## FeCoB2 (121) (space group Pmn2_1)
r2SCAN results
surface energy σ: 2.37 J/m^2

## Sn2Te5 (100) (space group C2/m), 5.8 Å slab
r2SCAN results
surface energy σ: 0.09 J/m^2

## Ag3SbTe3 (11-20) (space group R3c)
r²SCAN+rVV10 results
surface energy σ: 0.38 J/m^2

## CsSr2LaMg8Al8N16 (310) (space group I4/m)
r2SCAN results
surface energy σ: 1.20 J/m^2

## Bi3Ti3O11 (10-1) (space group P2/c)
r2SCAN results
remark: may be polar
surface energy σ: 0.84 J/m^2

## TiTa3N4 (310) (space group Pm-3m)
r2SCAN results
remark: perhaps lowered by a distortion
surface energy σ: 1.63 J/m^2

## YScAl2N4 (space group R3m), (11-20) surface, 4.7 Å film
PET-OMat-S (machine-learned potential) results
surface energy σ: 2.01 J/m^2

## Ba2AgSi3 (010) (space group Fddd), terminated by half a layer of Ba over AgSi2
r2SCAN results
surface energy σ: 0.97 J/m^2

## hexagonal C40 TiSi2 (0001), terminated by TiSi2 over TiSi2
r2SCAN results
surface energy σ: 1.88 J/m^2

## MnP-type ZrTe (100), terminated by Te over Zr
r2SCAN results
surface energy σ: 1.10 J/m^2

## Mg3B2N4 (001) (space group Ccce)
r2SCAN results
remark: perhaps lowered by a distortion
surface energy σ: 0.87 J/m^2

## Hf3Co2Pd13Sn2 (20-1) (space group C2/m)
PBEsol results
surface energy σ: 1.86 J/m^2